First-principles data

[PET-OMAD-S (machine-learned potential)] Sc-Zr-Zn-Hg compound Sc8Zr2ZnHg (I4/mmm), ε_[110] = +2%, uniaxial: ΔE vs. the undeformed cell = 1.800 meV/atom, uniaxial stress (tension positive) = 1.189 GPa
[PET-OMat-S (machine-learned potential)] orthorhombic beryllium silicon nitride (Pna21), -0.8% biaxial strain parallel to (001): ΔE vs. the undeformed cell = 2.039 meV/atom, direction-averaged in-plane stress σ_ip (positive for tension) = -4.865 GPa
[PET-OMAD-S (machine-learned potential)] Ruddlesden-Popper dibarium stannate (I4/mmm), ε_[110] = +2%, uniaxial: ΔE vs. the undeformed cell = 2.870 meV/atom, uniaxial stress (tension positive) = 2.776 GPa
[vdW-DF-C09] Al3NPAs (Imm2), +1% uniaxial strain along [010], other dimensions held: ΔE vs. the undeformed cell = 0.973 meV/atom, uniaxial stress (tension positive) = 1.758 GPa